First-principles data

r2SCAN+SOC predicts that Hf₂PdGe₂ (space group #127) has a unit cell volume (10 atoms) of 173.6 Å³.